- MgSn(BO3)2 (R-3): r²SCAN hole self-trapping energy 0.70 eV, depth of the self-trapped hole's level 1.95 eV